Simulation summary

ordered SiTe$_{1.5}$S$_{0.5}$ [No. 8] / r2SCAN+rVV10 / m$_h$* along b: 1.1 m0 / hole effective mass m$_h$* at 28° from [001]: 1.2 m0 / hole effective mass at 28 degrees from the direction perpendicular to the bc plane: 2.7 m0
Ag$_2$BeSiSe$_4$ [No. 82] / r2SCAN / hole eff. mass (ab plane): 0.96 m0 / c-axis hole effective mass: 1.4 m0
C$_{10}$H$_6$F$_2$N$_4$ [No. 2] / r2SCAN+rVV10 / m$_h$ at 6° to [100]: 5.4 m0 / m$_h$* (7° from b): 14 m0 / m$_h$* (⊥ ab plane): 28 m0
Sc2Pd2BiSb [Pm] / r2SCAN / m$_h$* along b: 0.33 m0 / hole effective mass at 14 degrees from the direction perpendicular to the bc plane: 0.34 m0 / hole effective mass m$_h$* at 14° from [001]: 0.37 m0
CsKCuCl$_4$ [No. 11] / r2SCAN+rVV10 / m$_h$* along b: 0.96 m0 / hole effective mass at 13 degrees from the direction perpendicular to the bc plane: 17 m0 / hole effective mass m$_h$* at 13° from [001]: 34 m0
IrCdTlH6 [P312] / r2SCAN / hole eff. mass (ab plane): 1.1 m0 / c-axis hole effective mass: 0.53 m0
Na$_2$TlVBr$_6$ [No. 1] / r2SCAN+U+rVV10 / hole effective mass at 20° from [10$\bar{1}$]: 2.2 m0 / hole mass 16° off the (010) normal: 4.2 m0 / hole effective mass at 21° from [101]: 8.4 m0
C$_9$H$_{18}$B$_{10}$ [No. 2] / r2SCAN+rVV10 / hole effective mass at 2° from [1$\bar{1}$$\bar{1}$]: 7.9 m0 / hole effective mass at 16° from [1$\bar{1}$1]: 23 m0
K2SnBr6 [P21/c] / r2SCAN+rVV10 / hole effective mass m$_h$* at 11° from [001]: 2.4 m0 / m$_h$* along b: 4.3 m0 / hole effective mass at 11 degrees from the direction perpendicular to the bc plane: 4.6 m0
Er$_2$Cu$_2$O$_5$ [No. 33] / r2SCAN / c-axis hole effective mass: 10 m0 / effective hole mass parallel to a: 11 m0 / m$_h$* along b: 18 m0
CaAgZn$_2$F$_8$ [No. 119] / r2SCAN / hole eff. mass (ab plane): 7.7 m0
Pb$_3$TiO$_5$ [No. 4] / r2SCAN / hole effective mass at 6° from the normal to the ab plane: 1.4 m0 / m$_h$ at 6° to [100]: 1.7 m0 / m$_h$* along b: 2.2 m0
sodium rhodizonate (NaC$_3$O$_3$) / r2SCAN / effective hole mass parallel to a: 2.0 m0 / c-axis hole effective mass: 2.1 m0 / m$_h$* along b: 2.3 m0
C$_5$H$_8$FNO$_2$ [No. 19] / r2SCAN+rVV10 / effective hole mass parallel to a: 14 m0 / c-axis hole effective mass: 18 m0 / m$_h$* along b: 22 m0
RbBiZn$_2$Br$_8$ [No. 148] / r2SCAN+rVV10 / hole eff. mass (ab plane): 3.5 m0
CeCdCl$_6$ [No. 12] / r2SCAN+rVV10 / m$_h$* along b: 1.6 m0 / hole effective mass at 7° from [101]: 1.8 m0 / hole effective mass at 7° from [10$\bar{1}$]: 5.7 m0
Ca3B2S6 [C2/c] / r2SCAN / m*$_h$ (∥ [10$\bar{1}$]): 0.74 m0 / m$_h$* along b: 1.1 m0
In$_2$TeSe$_4$ [No. 87] / r2SCAN+rVV10 / hole eff. mass (ab plane): 1.4 m0 / c-axis hole effective mass: 2.1 m0
K$_3$Ca$_2$VF$_9$ [No. 164] / r2SCAN+U / hole eff. mass (ab plane): 30 m0
LiBi(BO3)2 [R-3] / r2SCAN / hole eff. mass (ab plane): 2.1 m0 / c-axis hole effective mass: 16 m0
LiCr$_5$Se$_8$ [No. 8] / r2SCAN / m$_h$* along b: 1.8 m0 / hole effective mass at 11° from [10$\bar{1}$]: 2.7 m0 / hole effective mass at 28° from [101]: 8.3 m0
NaCaTmF$_6$ [No. 143] / r2SCAN / hole eff. mass (ab plane): 11 m0 / c-axis hole effective mass: 5.7 m0
Pb$_2$CdO$_2$IBr [No. 8] / r2SCAN+rVV10 / hole effective mass at 9 degrees from the direction perpendicular to the bc plane: 0.74 m0 / hole effective mass m$_h$* at 9° from [001]: 1.8 m0 / m$_h$* along b: 2.1 m0
Ba$_3$Sb$_4$O [No. 14] / r2SCAN+rVV10 / hole effective mass at 4 degrees from the direction perpendicular to the bc plane: 0.62 m0 / m$_h$* along b: 0.72 m0 / hole effective mass m$_h$* at 4° from [001]: 1.9 m0
ZrVCl$_6$ [No. 163] / r2SCAN+U+rVV10 / hole eff. mass (ab plane): 18 m0
Rb2MgNp2Se6 [C2/m] / r2SCAN+rVV10 / m$_h$* along b: 2.6 m0 / effective hole mass parallel to a: 2.8 m0
bismuth ferrite (BiFeO$_3$) [No. 12] / r2SCAN+U / m$_h$* along b: 1.3 m0 / hole effective mass at 16 degrees from the direction perpendicular to the bc plane: 1.3 m0 / hole effective mass m$_h$* at 16° from [001]: 6.5 m0
K2TlAuCl6 [P-1] / r2SCAN+rVV10 / hole effective mass at 20° from [01$\bar{1}$]: 0.56 m0 / hole effective mass at 21 degrees from the direction perpendicular to the bc plane: 0.88 m0 / hole effective mass at 12° from [011]: 3.6 m0
Rb2ThBr4Cl2 [C2/m] / r2SCAN+rVV10 / m$_h$* along b: 1.1 m0 / c-axis hole effective mass: 1.6 m0
K3NaVBr6 [R-3m] / r2SCAN+U+rVV10 / hole eff. mass (ab plane): 45 m0
Zn$_2$Sc$_2$O$_5$ [No. 160] / r2SCAN / hole eff. mass (ab plane): 2.7 m0 / c-axis hole effective mass: 1.5 m0
BiIn$_2$GaS$_6$ [No. 15] / r2SCAN+rVV10 / m$_h$ at 6° to [100]: 0.86 m0 / hole effective mass at 6° from the normal to the ab plane: 2.0 m0 / m$_h$* along b: 2.1 m0